DFT results

Within r²SCAN, the (110) surface plane of Ni-diopside (CaNiSi₂O₆) is found to have a r2SCAN-calculated adsorption energy E_ads for CO of -0.38 eV, a r2SCAN-calculated adsorption energy E_ads for H₂O of -1.46 eV and a ΔE_ad(CO) − ΔE_ad(H₂O) from DFT with r²SCAN of 1.09 eV. Within r²SCAN, the (001) surface plane of Ir₉O (C2/m) (slab: large) is found to have a r2SCAN-calculated adsorption energy E_ads for CO of -1.82 eV.